First-principles data

BiNb<sub>2</sub>Pd<sub>9</sub> (P4/mmm, no. 123), V<sub>Pd</sub><sup>×</sup> (site 4 of 4), periodic cell with 24 atoms by r²SCAN => mean outward shift of the defect site's first shell of neighbours -0.026 Å, largest shift of a host atom 0.258 Å
In4Al2P3As3 (R3), neutral As vacancy (site 1 of 3), 24-atom cell by r²SCAN => mean outward shift of the defect site's first shell of neighbours -0.343 Å, largest shift of a host atom 0.456 Å
Ge<sub>2</sub>La<sub>2</sub>Pd<sub>5</sub> (P4/mmm, no. 123), Ge<sub>Pd</sub><sup>×</sup> (14-fold site), periodic cell with 36 atoms by r²SCAN => mean outward shift of the defect site's first shell of neighbours 0.008 Å, largest shift of a host atom 0.085 Å
K3B6O10Cl (R3m), neutral B vacancy (3-fold site), 60-atom cell by HSE06 => mean outward shift of the defect site's first shell of neighbours -0.087 Å, largest shift of a host atom 0.480 Å
InS<sub>2</sub>Sb<sub>3</sub>Te<sub>4</sub> (P1, no. 1), V<sub>Te</sub><sup>×</sup> (next to 1 S, 3 Sb and 2 Te), periodic cell with 30 atoms by rVV10 => mean outward shift of the defect site's first shell of neighbours -0.077 Å, largest shift of a host atom 0.342 Å